r2SCAN+D3(BJ)-ATM predicts that LiNbO3-type ZnSnO3 in R3c has a lowest zone-center optical phonon frequency (negative if imaginary) of 112.1 cm-1, an average high-frequency dielectric constant of 4.304 and an orientationally averaged refractive index in the long-wavelength limit of 2.075.